Computed values

compound	symmetry	functional	result	measured
GePN₃	P2₁	r²SCAN	mass per unit volume 4.05 g/cc; atomisation energy per atom 4.60 eV atom⁻¹	-
MgZn2-type KAu₂	-	r²SCAN	mass per unit volume 10.51 g/cc; ΔE vs. competing phases -1 meV per atom; atomisation energy per atom 2.90 eV atom⁻¹; DOS at the Fermi level 0.23 per eV per atom	-
BaMn₂O₃	Immm	r2SCAN+rVV10	mass per unit volume 5.93 g/cc; atomisation energy per atom 5.25 eV atom⁻¹	-
strontium bromide iodide	Pnma	r²SCAN	mass per unit volume 4.81 g/cc; ΔE vs. competing phases -8 meV per atom; atomisation energy per atom 3.66 eV atom⁻¹	-
FrCs₂AgAt₄	I4̄m2	r2SCAN+rVV10	mass per unit volume 6.31 g/cc; ΔE vs. competing phases 13 meV per atom	-
Sc2FeGa8	P4/mmm	r²SCAN	mass per unit volume 6.48 g/cc; ΔE vs. competing phases 3 meV per atom; atomisation energy per atom 3.63 eV atom⁻¹; DOS at the Fermi level 0.30 per eV per atom	-
germanium tetrahydride	I4̄3m	r2SCAN+rVV10	mass per unit volume 1.79 g/cc; atomisation energy per atom 2.57 eV atom⁻¹	-
GdLu₂Cd₃	Cmmm	r²SCAN	mass per unit volume 9.35 g/cc; ΔE vs. competing phases 8 meV per atom; atomisation energy per atom 2.98 eV atom⁻¹; DOS at the Fermi level 0.64 per eV per atom	-
Hf₅CuGe₃	P6₃/mcm	r²SCAN	mass per unit volume 12.07 g/cc; ΔE vs. competing phases 69 meV per atom; atomisation energy per atom 5.86 eV atom⁻¹; DOS at the Fermi level 0.60 per eV per atom	-
LiCrMo2O8	P2	r2SCAN+U	mass per unit volume 4.87 g/cc; ΔE vs. competing phases 40 meV per atom	-
MnO2	C2/m	r2SCAN+U	mass per unit volume 4.77 g/cc; ΔE vs. competing phases 25 meV per atom	MnO2 (pyrolusite, P42/mnm): density 5.026 g/cm³ (given as specific gravity)
B₁₄Se₅	Cm	r2SCAN+rVV10	mass per unit volume 3.70 g/cc; ΔE vs. competing phases 8 meV per atom; atomisation energy per atom 5.53 eV atom⁻¹	-
NiHfS₂	R3m	r2SCAN+rVV10	mass per unit volume 7.08 g/cc; ΔE vs. competing phases 151 meV per atom; atomisation energy per atom 5.64 eV atom⁻¹	-
NaAsSeS	Cc	r2SCAN+rVV10	mass per unit volume 3.58 g/cc; ΔE vs. competing phases -14 meV per atom; atomisation energy per atom 3.19 eV atom⁻¹	-
Ba₃Sr₂Ge₃	Ima2	PBE	mass per unit volume 4.60 g/cc; ΔE vs. competing phases 38 meV per atom; atomisation energy per atom 3.03 eV atom⁻¹; DOS at the Fermi level 0.45 per eV per atom	-
Cs2PbI2Cl2	I4/mmm	r2SCAN+rVV10	mass per unit volume 4.42 g/cc; ΔE vs. competing phases -7 meV per atom; atomisation energy per atom 3.14 eV atom⁻¹	-
Ga₄As₃SCl	Pmn2₁	vdW-DF3-opt2	mass per unit volume 4.40 g/cc; ΔE vs. competing phases 18 meV per atom	-
CrFe2Ge3	Cmmm	r²SCAN	mass per unit volume 7.10 g/cc; ΔE vs. competing phases 39 meV per atom; atomisation energy per atom 4.07 eV atom⁻¹; DOS at the Fermi level 0.36 per eV per atom	-
MgGeO₂(OH)₂	Fdd2	r2SCAN+rVV10	mass per unit volume 4.39 g/cc; ΔE vs. competing phases 6 meV per atom; atomisation energy per atom 4.65 eV atom⁻¹	-
Ni₃OsIr₄	P4̄m2	r²SCAN	mass per unit volume 18.21 g/cc; ΔE vs. competing phases 78 meV per atom; atomisation energy per atom 6.26 eV atom⁻¹; DOS at the Fermi level 0.94 per eV per atom	-
Pd5Ag3Sn2	I4/m	r²SCAN	mass per unit volume 10.93 g/cc; ΔE vs. competing phases 20 meV per atom; atomisation energy per atom 3.90 eV atom⁻¹; DOS at the Fermi level 0.39 per eV per atom	-
CsBrF₂	C2/m	r2SCAN+rVV10	mass per unit volume 4.58 g/cc; atomisation energy per atom 2.95 eV atom⁻¹	-
Sm2FeSbO7	Imma	r2SCAN+U	mass per unit volume 7.02 g/cc; ΔE vs. competing phases -5 meV per atom	-
sulphur trioxide	P3₁	r2SCAN+rVV10	mass per unit volume 2.59 g/cc; ΔE vs. competing phases 24 meV per atom; atomisation energy per atom 4.05 eV atom⁻¹	SO3 (phase not stated): density 2.29 g/cm³ (298 K), cohesive energy 1480.8 kJ/mol (enthalpy of atomisation at 298.15 K)